Compound; Symmetry; Method; Result
HfPdCu; P4/nmm; PET-OMat-S (machine-learned potential); unit cell volume (Z = 2) 97.58 Å³
Ba₂CaB₂Se₅S; P1; PBEsol; unit cell volume (Z = 1) 285.4 Å³
USb; Fm-3m; PET-OMat-S (machine-learned potential); "unit cell volume (Z = 4) 240.4 Å³; volume per atom 30.05 Å³"
thorium nitride bromide; P4/nmm; optB86b-vdW; "unit cell volume 126.3 Å³; number of atoms in the cell 6"
MgLaNi₂Ga₂; P3̄m1; GAM; "unit cell volume 112.3 Å³; number of formula units Z 1"
Au₄ZnCdSi₂Se₈; Pm; HSE06; "unit cell volume 416.5 Å³; number of formula units Z 1"
Bi₂SSe₂; R3̄m; PBE+D3; "unit cell volume (hexagonal axes) 421.9 Å³; number of formula units Z 3"
Cs₄InCl₅; I4; r2SCAN+rVV10; unit cell volume (Z = 2) 771.2 Å³